Calculated properties

According to r2SCAN, Ce$_3$Pb$_3$Sn$_4$ (space group Cmmm) has a net magnetization of 0.1 μB per atom.